Formula	Symmetry	Functional	Result
AlSb2Se2Cl4	No. 2	r2SCAN+rVV10	second-order elastic constant C24 2.0 GPa; second-order elastic constant C25 -1.1 GPa; second-order elastic constant C26 -0.9 GPa; second-order elastic constant C34 -7.8 GPa; second-order elastic constant C35 0.2 GPa; second-order elastic constant C36 3.2 GPa
Ta-Nb-Mn compound Ta2NbMn9	No. 1	r²SCAN	second-order elastic constant C45 2.5 GPa; second-order elastic constant C46 0.9 GPa; second-order elastic constant C56 1.5 GPa